Compound, Space group, Method, Result
Sc4Ga3N7, R-3m, PBEsol, unit-cell volume (hexagonal axes) 437.1 Å³; number of atoms in the cell 42
Nb5Sn, Cmmm, r2SCAN, unit-cell volume 222.2 Å³; number of formula units Z 2
Ta4WRe, P4/mmm, r2SCAN, unit-cell volume 101.9 Å³; number of atoms in the cell 6; volume per atom 16.98 Å³
PdAuZn, I4mm, PBEsol, unit-cell volume 89.18 Å³; number of atoms in the cell 6
NbPtAg3Pd, Pm, HSE06, unit-cell volume (6 atoms) 99.16 Å³; volume per atom 16.53 Å³
Y3Au3Bi4, I-43d, r2SCAN+rVV10, unit-cell volume 1018 Å³; number of atoms in the cell 40; volume per atom 25.46 Å³
Zr2NiAl8, P4/mmm, r2SCAN+SOC, unit-cell volume 180.8 Å³; number of formula units Z 1; volume per atom 16.44 Å³
Pb2CdWO6, Imm2, r2SCAN, unit-cell volume (20 atoms) 298.9 Å³
In2Al4P3Sb3, P3m1, PET-OMAD-S (machine-learned potential), unit-cell volume 314.7 Å³; number of atoms in the cell 12; volume per atom 26.23 Å³
Fe5Ni6Ge, P4/mmm, r2SCAN, unit-cell volume (Z = 1) 135.8 Å³
Zr2TiRh3, Immm, PBEsol, unit-cell volume 199.4 Å³; number of formula units Z 2
YCu4Zn8, I4/mmm, r2SCAN, unit-cell volume (26 atoms) 369.5 Å³; volume per atom 14.21 Å³
ThB4O8, C2/c, HSE06, unit-cell volume (Z = 4) 448.8 Å³
stillwellite-type strontium borophosphate, -, r2SCAN, unit-cell volume (Z = 3) 278.4 Å³
Heusler TiCu2In, -, PBEsol, unit-cell volume 234.4 Å³; number of atoms in the cell 16; volume per atom 14.65 Å³
Ta2Se, P4/nmm, BEEF-vdW, unit-cell volume (Z = 2) 118.8 Å³
CsPtAtO6, P312, r2SCAN, unit-cell volume 169.4 Å³; number of atoms in the cell 9
Ba3ScRuAsO4, P4/nmm, PBEsol, unit-cell volume (20 atoms) 367.0 Å³
FeNi6Al, P4/mmm, MACE-MPA-0 (machine-learned potential), unit-cell volume (8 atoms) 89.85 Å³
In6Sn7, R-3m, MACE-MPA-0 (machine-learned potential), unit-cell volume (hexagonal axes) 1132 Å³; number of formula units Z 3
MnSnS3, R3m, rev-vdW-DF2, unit-cell volume (hexagonal axes) 301.1 Å³; number of formula units Z 3; volume per atom 20.07 Å³
In2Pu2Br7, Cmmm, r2SCAN+rVV10, unit-cell volume 742.5 Å³; number of atoms in the cell 22; volume per atom 33.75 Å³
gamma-lead tetragermanate, -, PBEsol, unit-cell volume (28 atoms) 357.2 Å³
Ti4CrN5, I4/m, r2SCAN, unit-cell volume 188.7 Å³; number of atoms in the cell 20